First-principles data

crystal & symmetry & functional & Curie temperature (Tc) [K] & T_MFA [K] & Weiss constant θ [K] & spin-wave bandwidth [meV] & spin-wave stiffness [meV Å²] & A_exch [pJ/m] \\
\hline
WVO4 & Pna21, No. 33 & r²SCAN+U & 173 & 231 & 174 & 173 & 153 & 2.9 \\